Within r²SCAN, InSbTe2 (P4/mmm) is found to have a lattice constant a of 4.446 Å and a cell parameter along the c axis of 6.269 Å.
Within r²SCAN, Au5In4Ge (P1, triclinic) is found to have a single-crystal elastic constant C45 of -0.3 GPa, a single-crystal elastic constant C46 of -3.5 GPa and a single-crystal elastic constant C56 of 3.2 GPa.